Formula & Symmetry & Theory & DOS at the Fermi level [per eV per atom] \\
\hline
As2 Au1 & No. 15 & r²SCAN & 0.39 \\